Calculated properties

* Mn3Fe4AgO12 [C2/m, monoclinic]: PBE+U unit-cell volume 426.0 Å³, number of formula units Z 2, volume per atom 10.65 Å³
* RbScTe2 [R-3m]: HSE06 unit cell volume (hexagonal axes) 410.5 Å³, number of formula units Z 3, volume per atom 34.21 Å³
* Cd3ZnHgSe3Te2 [Cm, monoclinic]: Stillinger-Weber (force field) unit cell volume 578.7 Å³, number of formula units Z 2, volume per atom 28.94 Å³
* LaGaAl2O6 [P-1, triclinic]: MACE-MPA-0+D3(BJ) (machine-learned potential) volume of the conventional unit cell (Z = 2) 248.5 Å³
* MgAs2O6 [P-31m]: r²SCAN cell volume V (9 atoms) 89.64 Å³
* Ba3Ca [Pm-3m]: PET-OMAD-S (machine-learned potential) cell volume V 215.5 Å³, number of formula units Z 1, volume per atom 53.89 Å³
* Y3GaSe4S2 [P1, triclinic]: PET-OMat-S (machine-learned potential) unit cell volume (20 atoms) 506.3 Å³
* HfPtGe2 [Pmn21]: PBE unit cell volume (Z = 2) 145.8 Å³
* AgRhO2 [P63/mmc]: r2SCAN+U+rVV10 unit cell volume 100.7 Å³, number of formula units Z 2
* Cs4IrO4 [C2/m, monoclinic]: r²SCAN unit cell volume (Z = 2) 446.9 Å³
* Th2CoB10 [Pbam, orthorhombic]: r²SCAN unit cell volume (26 atoms) 262.9 Å³
* TaFeRuZn [F-43m]: r²SCAN unit cell volume 224.3 Å³, number of atoms in the cell 16
* Rh2Al3 [P-3m1]: LAK volume of the unit cell 78.31 Å³, number of formula units Z 1
* C4Te6 [P21/c]: PET-OMAD-S+D3(BJ) (machine-learned potential) cell volume (Z = 2) 465.5 Å³, volume per atom 23.28 Å³
* Ti2LiAl3 [Cmmm]: PBEsol cell volume V (Z = 2) 187.0 Å³
* TiTaSbO6 [C2]: r²SCAN unit cell volume (36 atoms) 442.1 Å³